Simulation summary

DFT (r2SCAN) predicts that cubic EuPt₄Ag (F4̄3m, No. 216) has a Re(ε) at 633 nm of -9.3 and an imaginary part of the dielectric function at 633 nm of 17.
DFT (r2SCAN) gives Li2TlF5 (Cmcm) a mean Li Bader volume of 3.1 Å3, a mean Tl Bader volume of 16.0 Å3 and a mean F Bader volume of 16.2 Å3.
r²SCAN+rVV10 gives tetragonal CsRbCa₂Bi₂ (P4mm, No. 99) a hole effective mass in the ab plane of 2.3 m_0 and an effective mass of holes in the c direction of 14 m_0.
r²SCAN+rVV10 gives rhombohedral Bi₂GeSe₄ (R3m, No. 160) a CBM effective mass of 0.41 m_0.